Calculations on holes in LaOSe [Cmce, orthorhombic] with r²SCAN + spin-orbit coupling (remark: The undoped crystal's own electrons and holes change the coefficient by 10 μV/K or more up to 10¹⁹ per cm³ at 900 K, and the second set's often at heavier doping and lower temperature too. Those values hang on the gap, and on giving electrons and holes the same relaxation time. r2SCAN usually makes a gap too narrow. HSE06 gives these bands a gap of 1.38 eV) yield a S (900 K, doping 1e+18 cm⁻³) of 115 μV/K, a S (900 K, doping 1e+19 cm⁻³) of 398 μV/K, a S (900 K, doping 1e+20 cm⁻³) of 224 μV/K and a S (900 K, doping 1e+21 cm⁻³) of 50 μV/K.
With r2SCAN, we obtain for Ga12RhU4 [Im-3m, cubic] a 4s-projected electron count per Ga site in the occupied bands of 1.0, a barycentre of the filled part of the Ga 4s band referenced to the Fermi energy of -6.26 eV, a 4p-projected electron count per Ga site in the occupied bands of 1.8 and a barycentre of the filled part of the Ga 4p band referenced to the Fermi energy of -3.12 eV.
With HSE06, we obtain for the (110) surface of CdSiN2 [Pna21] (ending in CdN over Cd, from the bulk band edges) a valence band maximum below the vacuum level of 5.39 eV.
Calculations on Cu2Si [Cmcm, orthorhombic] with r2SCAN yield a real part of the dielectric function at 633 nm of -7.4 and an ε″(633 nm) of 23.